Computed values

1. alpha-Sr: PET-OMAD-S (machine-learned potential) B0 12 GPa [measured: bulk modulus 11.6 GPa (298 K, isothermal)]
2. Li3PtSi (P63/mmc): r2SCAN meta-GGA net spin moment 0.00 μB/atom
3. Li2O (Fm-3m, cubic), -3% (001) biaxial strain, out-of-plane dimension fixed: DFT-LDA energy difference ΔE with respect to the unstrained lattice 12.21 meV/atom, average in-plane stress (tensile positive) -8.522 GPa
4. In2SeS (R3m): DFT-LDA B0 32 GPa
5. ordered Na0.25Li1.75Se (P-43m, cubic): DFT (PBEsol) B0 34 GPa
6. Fe6Co9Cu (P4/mmm, tetragonal): r2SCAN meta-GGA crystallographic density Dx 8.53 g/cm3, formation energy with respect to competing phases 36 meV/atom, cohesive energy per atom 4.78 eV atom⁻¹, Fermi-level density of states 0.36 per eV per atom
7. TlCuTe (P4/nmm): HSE06 hybrid DFT computed energy gap 0.45 eV
8. CsK3Br4 (Pm-3m): DFT (PBEsol) static dielectric constant 6.7
9. LuCoGa5 (P4/mmm, tetragonal): r2SCAN meta-GGA integrated solar absorptance A_sol of an optically flat surface 42 %, localized surface plasmon resonance quality factor −ε1/ε2 at 633 nm 0.00, spectral reflectance at 633 nm 51 %, visible light transmittance of a film 10 nm thick 17 %
10. Co2Ge3O8 (R-3m, rhombohedral): r2SCAN+U net spin moment 0.00 μB/atom
11. Ti(SCN)2S (P1, triclinic): r2SCAN+rVV10 lowest optic-mode frequency ω_opt,min 89 cm⁻¹, highest phonon frequency at Γ with the non-analytical term correction 2165 cm⁻¹, summed width of the hyperbolic frequency windows 289 cm⁻¹, lowest polar transverse optical phonon frequency ωTO 185 cm⁻¹
12. fluorite-type LuH2 (Fm-3m, cubic), at 4 gigapascals: DFT-LDA density of states N(E) averaged over approximately EF ± 0.2 eV 0.188 states/eV per atom, Fermi-surface average of vF 7.193 10⁵ m/s, orientationally averaged unscreened plasma frequency 5.229 eV, mean ρ0 × λ over crystal directions 13.22 10⁻¹⁶ Ω m²
13. K3AgAu2Bi2 (C2/m, monoclinic): r2SCAN+rVV10 shear modulus of elasticity 5 GPa, Young's modulus of elasticity 14 GPa
14. B2 CoGa (Pm-3m, cubic): DFT (PBE) density of states N(E) averaged over approximately EF ± 0.2 eV 0.584 states/eV per atom, Fermi-surface average of vF 2.614 10⁵ m/s, orientationally averaged unscreened plasma frequency 4.227 eV, mean ρ0 × λ over crystal directions 13.97 10⁻¹⁶ Ω m²
15. ordered Hf0.5Ti0.5Cl2 (Pmmn, orthorhombic): r2SCAN+D4 enthalpy of formation -1.85 eV atom⁻¹
16. Pb4TeSe3 (Pm-3m): PET-OMAD-S (machine-learned potential) Voigt–Reuss–Hill shear modulus 21.16 GPa, aggregate Young's modulus Y (VRH) 55.09 GPa, maximum zone-centre vibrational frequency of the computational cell 98.80 cm⁻¹, excess enthalpy over a mechanical mixture of Fm-3m PbSe and Fm-3m PbTe 24.55 meV/atom, ν (Hill average) 0.301, aggregate compressional wave velocity VP 2.995 km s⁻¹
17. rock-salt YSe (Fm-3m, cubic): r2SCAN meta-GGA minimum over directions of the r2SCAN phonon-limited resistivity ρ at room temperature 38.65 μΩ cm, r2SCAN electrical resistivity anisotropy ratio (max/min) 1, Ziman resistivity ρe-ph at T = 77 K (r²SCAN) 8.25 μΩ cm, temperature coefficient of the phonon-limited resistivity at room temperature in r2SCAN 0.343 % per K, Drude relaxation time at room temperature (r2SCAN) 3.0 fs, r2SCAN plasma frequency 6.47 eV
18. AgSiAs (R3m, rhombohedral): r2SCAN+rVV10 B0 65 GPa
19. Cu3MnS4 (P-43m): r2SCAN meta-GGA net spin moment 0.00 μB/atom
20. ordered CaZnS1.5Se0.5 (P3m1, trigonal), (11-20) slab, t_film = 6.3 Å: HSE06@PBE CBM depth below vacuum 2.56 eV
21. ordered Zr0.25Ti0.75Si (Pm, monoclinic): PET-OMAD-S (machine-learned potential) lowest q = 0 optical phonon frequency ν_opt (minus sign if imaginary) 161.0 cm⁻¹
22. Y3Mg2Tl (P-3m1, trigonal): WC density of states N(E) averaged over approximately EF ± 0.4 eV 0.873 states/eV per atom, excess enthalpy over a mechanical mixture of Pm-3m YTl and Pm-3m YMg -32.51 meV/atom
23. YPtAs (P63/mmc, hexagonal): r2SCAN meta-GGA shear modulus of elasticity 49 GPa, Young's modulus of elasticity 130 GPa
24. NbNi4Ga4 (P63/mmc): a learned potential, Reuss's bound at 300 K, on a structure that the potential relaxed and DFT didn't KR (300 K, MLIP) 144.3 GPa